a-Al0.6Y0.4O1.5/GaN interface
functional: r2SCAN with hybrid band edges
remark: a learned potential made the glass
hole injection barrier: 1.436 eV